Within r2SCAN, cubic Mo3W (No. 225) is found to have a magnetic moment of 0.00 μB/formula unit. hexagonal MoY3Sm3Te2 (No. 189) was studied in r2SCAN (remark: 4f moments left out; the magnetic order is undecided), where its magnetic moment equals 1.09 μB/formula unit. Within r2SCAN, monoclinic TaK2SbO6 (No. 12) is found to have a magnetic moment of 0.00 μB/formula unit. Within r2SCAN+rVV10, MgC2O4Cl2 (C2) is found to have a magnetic moment of 0.00 μB/formula unit.